According to r²SCAN with HSE06 band edges, a Si$_{Ga}$ center in GaAl$_2$As$_3$ (Cc) (at the chemical potential limit most favorable to the defect) (remark: further charges may be stable) has a defect formation energy of the +1 charge state for E$_F$ at the valence band edge of -0.58 eV and a defect formation energy of the -1 charge state for E$_F$ at the valence band edge of 3.42 eV.

According to r²SCAN with HSE06 band edges, a N$_{i}$ center in alpha-magnesium nitride (at the chemical potential limit most favorable to the defect) (remark: further charges may be stable) has a defect formation energy of the +1 charge state for E$_F$ at the valence band edge of 1.62 eV, a defect formation energy of the 0 charge state for E$_F$ at the valence band edge of 3.46 eV and a defect formation energy of the -1 charge state for E$_F$ at the valence band edge of 5.78 eV.

At the r²SCAN+rVV10 with HSE06 band edges level, an As$_{Sb}$ center in Ca$_2$AuSb (Fm-3m) (at the chemical potential limit most favorable to the defect) shows a defect formation energy of the 0 charge state for E$_F$ at the valence band edge of -0.01 eV.

According to r²SCAN+rVV10 with HSE06 band edges, a Ni$_{Bi}$ center in BaBi$_2$O$_4$ (C2/m) (4i site, fractional coordinates 0.43, 0, 0.74, growth regime where this defect forms most readily) has a defect formation energy of the 0 charge state for E$_F$ at the valence band edge of 1.53 eV, a defect formation energy of the -1 charge state for E$_F$ at the valence band edge of 3.55 eV and a defect formation energy of the -2 charge state for E$_F$ at the valence band edge of 7.48 eV.

According to r²SCAN+rVV10 with HSE06 band edges, a H$_{i}$ center in LaGaTe$_2$ (P2$_1$/m) (at the chemical potential limit most favorable to the defect) (remark: further charges may be stable) has a defect formation energy of the +1 charge state for E$_F$ at the valence band edge of 0.49 eV, a defect formation energy of the 0 charge state for E$_F$ at the valence band edge of 1.62 eV and a defect formation energy of the -1 charge state for E$_F$ at the valence band edge of 2.59 eV.

At the r²SCAN with HSE06 band edges level, a V$_{Te}$ center in SrSnTeO$_6$ (P312) (at the chemical potential limit most favorable to the defect) shows a defect formation energy of the +4 charge state for E$_F$ at the valence band edge of 5.03 eV, a defect formation energy of the +3 charge state for E$_F$ at the valence band edge of 4.95 eV, a defect formation energy of the +2 charge state for E$_F$ at the valence band edge of 5.75 eV, a defect formation energy of the +1 charge state for E$_F$ at the valence band edge of 7.75 eV, a defect formation energy of the -1 charge state for E$_F$ at the valence band edge of 12.50 eV and a defect formation energy of the -2 charge state for E$_F$ at the valence band edge of 16.01 eV.

At the r²SCAN with HSE06 band edges level, a Mg$_{i}$ center in calcium magnesium nitride (P-3m1) (at the chemical potential limit most favorable to the defect) (remark: further charges may be stable) shows a defect formation energy of the +2 charge state for E$_F$ at the valence band edge of -0.63 eV, a defect formation energy of the +1 charge state for E$_F$ at the valence band edge of 2.57 eV and a defect formation energy of the 0 charge state for E$_F$ at the valence band edge of 5.81 eV.

At the r²SCAN with HSE06 band edges level, a P$_{C}$ center in Y$_4$C$_7$ (P2$_1$/c) (Wyckoff site 2a, (x, y, z) = (0, 0, 0), atomic chemical potentials minimizing the defect formation energy) (remark: Its formation energy is below zero at every Fermi level, so either the crystal takes up this defect in bulk, or a competing phase that would limit it isn't listed) shows a defect formation energy of the +1 charge state for E$_F$ at the valence band edge of -0.47 eV and a defect formation energy of the 0 charge state for E$_F$ at the valence band edge of -0.17 eV.